Task: estimate the r2SCAN result for alpha-Ti (P63/mmc).
Answer: Ti root mean square displacement (1D RMSD) at 298 K 0.082 Å

Task: estimate the r2SCAN result for Al2BeS4 (I-42m).
Answer: Be root mean square displacement (1D RMSD) at 298 K 0.098 Å, Al root mean square displacement (1D RMSD) at 298 K 0.086 Å and S root mean square displacement (1D RMSD) at 298 K 0.088 Å

Task: estimate the r2SCAN+rVV10 result for NdNaSe2 (R-3m).
Answer: Na root mean square displacement (1D RMSD) at 298 K 0.141 Å, Nd root mean square displacement (1D RMSD) at 298 K 0.095 Å and Se root mean square displacement (1D RMSD) at 298 K 0.097 Å

Task: estimate the r2SCAN result for Sc2Se3 (Immm).
Answer: Sc root mean square displacement (1D RMSD) at 298 K 0.092 Å and Se root mean square displacement (1D RMSD) at 298 K 0.096 Å

Task: estimate the r2SCAN result for MgCN2 (I-42d).
Answer: Mg root mean square displacement (1D RMSD) at 298 K 0.116 Å, C root mean square displacement (1D RMSD) at 298 K 0.114 Å and N root mean square displacement (1D RMSD) at 298 K 0.132 Å

Task: estimate the r2SCAN+rVV10 result for KLaSiSe4 (P21).
Answer: K root mean square displacement (1D RMSD) at 298 K 0.174 Å, La root mean square displacement (1D RMSD) at 298 K 0.119 Å, Si root mean square displacement (1D RMSD) at 298 K 0.113 Å and Se root mean square displacement (1D RMSD) at 298 K 0.130 Å